First-principles data

formula; space group; theory; result
orthorhombic Tl2CaO4; No. 63; r²SCAN; "cell volume 388.1 Å³; number of atoms in the cell 28"
tetragonal Ag2CdVTe4; No. 121; HSE06; "volume of the unit cell (16 atoms) 517.4 Å³; volume per atom 32.34 Å³"
TiCu2Zn; Fm-3m; r²SCAN; "cell volume 209.0 Å³; number of atoms in the cell 16"
monoclinic Mg3Co2Ga7; No. 15; PBE; "conventional cell volume (48 atoms) 808.8 Å³; volume per atom 16.85 Å³"
rhombohedral Al3Ga2P5; No. 160; GFN1-xTB (tight binding); "conventional cell volume (hexagonal axes) 654.6 Å³; number of formula units Z 3"
monoclinic Ni2Cu3; No. 12; MACE-MPA-0 (machine-learned potential); "unit cell volume 115.1 Å³; number of formula units Z 2; volume per atom 11.51 Å³"
orthorhombic TaV3Nb2Ru2; No. 69; PBEsol; "conventional cell volume 469.7 Å³; number of atoms in the cell 32; volume per atom 14.68 Å³"
tetragonal Co2PdSi2; No. 127; r2SCAN+rVV10; "conventional cell volume 114.4 Å³; number of formula units Z 2"
orthorhombic CoGaSe3; No. 36; r2SCAN+rVV10; conventional cell volume (Z = 4) 405.2 Å³
alpha-Pt2Si; -; PET-OMat-S (machine-learned potential); volume of the unit cell (Z = 2) 94.46 Å³
cubic VGe3; No. 223; PBE; "unit cell volume 132.5 Å³; number of atoms in the cell 8"
NiCoF2Cl2; Cmmm; LDA; "cell volume 160.6 Å³; number of formula units Z 2"